Crystal & Space group & Functional & Spin polarization at the Fermi level [%] \\
\hline
NaCeCuCl6 & C2/c & r2SCAN+rVV10 & 100 \\
Ag4MgLa5 & No. 123 & r²SCAN & 0.0 \\
ZrYSi & No. 129 & r²SCAN & 14 \\
Rh7Yb4Sb6 & No. 229 & r²SCAN & -67 \\
BeCeBaSe4 & No. 11 & r2SCAN+rVV10 & 81 \\